Stillinger-Weber (force field) gives wurtzite HgSe a unit cell volume of 112.6 Å³ and a number of formula units Z of 2.
DFT-r2SCAN gives W2Re2Al3 (I4/mmm) a unit cell volume of 205.4 Å³ and a number of atoms in the cell of 14.
r²SCAN+rVV10+SOC gives Pt3ZnPbSb (Amm2) a unit cell volume (24 atoms) of 464.9 Å³ and a volume per atom of 19.37 Å³.
r²SCAN+rVV10 predicts that TaTe2 (R3m) has a unit cell volume (hexagonal axes, Z = 3) of 248.2 Å³ and a volume per atom of 27.58 Å³.